Computed values

Q: What does r2SCAN shifted to the HSE06 gap give for Fr2ThO3 (space group C2/m)?
A: The direct optical absorption onset E_onset at 1 μm⁻¹ is 4.11 eV, the calculated blueshift of the absorption onset from the bandgap is 0.37 eV, the direct optical absorption onset E_onset at 10 μm⁻¹ is 5.29 eV, the α_dir(589 nm) is 0.00 per μm and the theoretical maximum power conversion efficiency of a 0.5 μm thick solar cell from direct absorption is 0.1 %.

Q: What does r2SCAN+rVV10 give for Nb3Ge(111) on top of Xe(111)?
A: The shortest distance across the interface is 3.17 Å and the interface dipole barrier is 1.40 eV.

Task: estimate the r2SCAN + SOC result for Ag3KSe2 (space group C2/m, no. 12).
Answer: spin-splitting energy ΔE (VB) 0.00 meV, valence-band spin-splitting coefficient α 0.00 eV Å, conduction-band spin splitting 0.00 meV and spin-splitting coefficient α for conduction electrons 0.00 eV Å

Task: estimate the r2SCAN + SOC result for Ba3SiO (space group Imma, no. 74) (remark: The undoped crystal's own electrons and holes change the coefficient by 10 μV/K or more up to 10¹⁸ per cm³ at 300 K, up to 10¹⁹ at 600 K and up to 10²⁰ at 900 K, and the second set's often at heavier doping and lower temperature too. Those values hang on the gap, and on giving electrons and holes the same relaxation time. r2SCAN usually makes a gap too narrow. HSE06 gives these bands a gap of 0.34 eV).
Answer: intrinsic electrical conductivity divided by the relaxation time at 300 K 0.021 ×10¹⁸ per Ω m s, intrinsic electrical conductivity divided by the relaxation time at 600 K 0.45 ×10¹⁸ per Ω m s and intrinsic electrical conductivity divided by the relaxation time at 900 K 1.8 ×10¹⁸ per Ω m s